Within HSE06 + SOC, holes in Sc2O3 (R-3c) is found to have a 900 K Seebeck coefficient when doped to 1e+18 carriers per cubic centimeter of 918 μV K⁻¹, a 900 K Seebeck coefficient when doped to 1e+19 carriers per cubic centimeter of 719 μV K⁻¹, a 900 K Seebeck coefficient when doped to 1e+20 carriers per cubic centimeter of 521 μV K⁻¹ and a 900 K Seebeck coefficient when doped to 1e+21 carriers per cubic centimeter of 323 μV K⁻¹.
M'-yttrium orthotantalate (P2/c) (ε_biax = -1.5% in the (010) plane, all other strains zero) was studied in r²SCAN, where its average nearest-neighbor distance equals 1.961 angstrom, its minimum first-shell distance around Ta equals 1.860 angstrom and its maximum distance from Ta to its first-shell neighbors equals 2.200 angstrom.
Within r²SCAN, a neutral missing Zr atom (VZr) in Zr₆CoGa₂ (P-62m) (Wyckoff 3f, x = 0.4, y = 0, z = 0, zirconium-rich growth conditions) is found to have a formation energy of the unrelaxed defect of 3.19 eV and a variation of the total magnetic moment of -0.5 Bohr magnetons.
Ag₃WO₃F₃ (R3) was studied in r²SCAN, where its bulk modulus equals 59 GPa.
Cu₃SbS₂ (C2/m) was studied in r²SCAN, where its average atomic basin volume of copper from Bader analysis equals 13.6 Å^3, its average atomic basin volume of antimony from Bader analysis equals 26.1 Å^3 and its average atomic basin volume of sulfur from Bader analysis equals 22.3 Å^3.
Within r²SCAN, Zr₃O₂ (R-3c) is found to have a crystal density of 7.06 g/cm3, an energy relative to competing phases of 64 meV/atom, an energy of cohesion of 6.84 eV/atom and an electronic density of states at the Fermi level N(E_F) of 0.16 per eV per atom.
Within r2SCAN with HSE06 band edges, the CuSe₂/H-terminated diamond (110) metal-semiconductor junction (remark: this method failed its lab check) is found to have an electron barrier height of 4.93 eV and a hole barrier height of 0.37 eV.
Within r²SCAN, Na2YBiSe4 (P2/m) is found to have a direction-averaged hole mass m_h (harmonic mean) of 0.473 m_0.